We ran r²SCAN on ordered Al0.25In0.75 (Pm-3m) (remark: doubtful: it includes the strain energy of another functional's geometry) and found that its energy of mixing from Al and In in the Fm-3m structure is 138.3 meV/atom.